crystal & theory & out-of-plane interlayer force constant per unit area [GPa/nm] & tangential stiffness [GPa/nm] & vertical gap between the layers' outermost atomic centres [Å] \\
\hline
bilayer ThTe$_{3}$ & r2SCAN+rVV10 & 38.6 & 11.9 & 3.29 \\